Computed values

We ran r²SCAN+rVV10 shifted to the HSE06 gap on monoclinic Ag3GdBr6 [C2] and found that its direct-transition absorption onset at α = 1 × 10⁴ cm⁻¹ is 3.58 eV, its calculated E_onset − Eg is 0.29 eV, its direct-transition absorption onset at α = 10 × 10⁴ cm⁻¹ is 4.94 eV, its α_dir(589 nm) is 0.00 per μm and its photovoltaic efficiency limit of a 0.5 μm film from direct optical transitions is 0.9 %. When the orthorhombic NiZrEr(112) surface [Pnma] (spin-restricted) is calculated with r²SCAN+rVV10, the γ_surf is 1.77 J/m².